- YSb₃S₆ (P2₁/m): r2SCAN+rVV10 unit cell volume (Z = 2) 488.2 Å³, volume per atom 24.41 Å³
- thortveitite-type cadmium pyroarsenate: DFT-PBEsol conventional cell volume (22 atoms) 305.4 Å³
- AlCdZn (P4mm): DFT-PBEsol conventional cell volume 54.24 Å³, number of formula units Z 1
- CdNa₂SiS₃Te (Cm): DFT-r2SCAN volume of the unit cell (Z = 2) 404.8 Å³
- Rh₃Ce (Pm3̄m): DFT-PBE unit-cell volume (4 atoms) 66.92 Å³
- α-Sn (Fd-3m): DFT-PBEsol unit cell volume (8 atoms) 277.7 Å³, volume per atom 34.71 Å³
- ordered Cu₂MgGeTe₃.₇₅S₀.₂₅ (Cm): HSEsol cell volume V 1732 Å³, number of atoms in the cell 64
- copper(I) perrhenate (Cmcm): r2SCAN+rVV10 unit cell volume 313.4 Å³, number of formula units Z 4, volume per atom 13.06 Å³
- LuO₂ (P4/nmm): SevenNet-l3i5 (machine-learned potential) unit cell volume (Z = 2) 64.68 Å³, volume per atom 10.78 Å³
- Sn₄S₂SeTe (I4̄m2): MACE-MPA-0 (machine-learned potential) unit cell volume 444.6 Å³, number of formula units Z 2
- KNbO3 (P4mm): MACE-MPA-0+D3(BJ) (machine-learned potential) unit cell volume (Z = 1) 66.65 Å³
- Pt₃PdCa₂ (R3̄m): DFT-r2SCAN unit cell volume (hexagonal axes) 336.1 Å³, number of atoms in the cell 18
- C₂₀H₂₈Br₂O₄ (P2₁/c): r2SCAN+D3(BJ) unit cell volume (108 atoms) 1025 Å³, volume per atom 9.494 Å³
- NbTi₇N₈ (C2/m): PET-OMAD-S (machine-learned potential) cell volume 301.9 Å³, number of atoms in the cell 32
- Sn₂TiSi₃O₁₂ (P2): rigid-ion Morse (force field) unit cell volume 293.0 Å³, number of formula units Z 1
- ordered VAuAl₁.₅Ga₀.₅ (Fmmm): PET-MAD-S 1.6 (machine-learned potential) cell volume (32 atoms) 473.6 Å³
- Ta₂AgS₄ (P3m1): r2SCAN+rVV10 unit cell volume 130.4 Å³, number of atoms in the cell 7
- Sc2SnSe4 (C2/m): HISS cell volume V (14 atoms) 371.2 Å³
- Pd₃Rh₄Fe₉ (Pm3̄m): DFT-r2SCAN unit-cell volume (16 atoms) 214.9 Å³
- NaBiS2 (Fdd2): DFT-r2SCAN conventional cell volume (Z = 8) 769.3 Å³
- Sn₂Ag₃Cu₃ (P6̄m2): DFT-r2SCAN volume of the conventional unit cell (8 atoms) 132.6 Å³, volume per atom 16.58 Å³
- Sn₂PbSrO₆ (R3): PBEsol+D3(BJ) unit cell volume (hexagonal axes) 438.7 Å³, number of formula units Z 3
- InGaAl10N10As2 (P1): DFT-PBEsol unit-cell volume 300.8 Å³, number of atoms in the cell 24
- Co2PdNi2 (C2/m): DFT-PBEsol cell volume V (10 atoms) 113.4 Å³